First-principles data

| Crystal | Space group | Theory | Volume of the unit cell [Å³] | Number of atoms in the cell |
|---|---|---|---|---|
| ordered Si₀.₃₇₅Ge₀.₆₂₅ | P4̄3m | r²SCAN | 174.1 | 8 |